Nb5W intermetallic (Cmmm, orthorhombic); r2SCAN meta-GGA; unit cell volume (12 atoms): 211.0 Å³
Ba2HgIn3 (Cm); r2SCAN meta-GGA; conventional cell volume (12 atoms): 387.0 Å³; volume per atom: 32.25 Å³
RbNaTiO3 (rubidium sodium titanium oxide) (C2/c, monoclinic); r2SCAN+rVV10; volume of the unit cell: 351.4 Å³; number of formula units Z: 4
Ruddlesden-Popper Ba2SnO4 (I4/mmm); HSE06 hybrid DFT; volume of the unit cell: 228.7 Å³; number of atoms in the cell: 14